DFT results

AMSET (on r2SCAN's bands) run on DyRbO2 [R-3m] finished: photodiode electron mobility μn = 32.5 cm²/(V s), hole mobility in the photodiode = 4.3 cm²/(V s)